Computed values

We ran r²SCAN on Be1 Cd4 O5 [P2$_1$/c, No. 14] and found that its unit cell volume is 950.4 Å³ and its number of atoms in the cell is 80.
When Pb2Hg2STe3 [C2/m] is calculated with r²SCAN, the unit cell volume is 489.5 Å³ and the number of atoms in the cell is 16.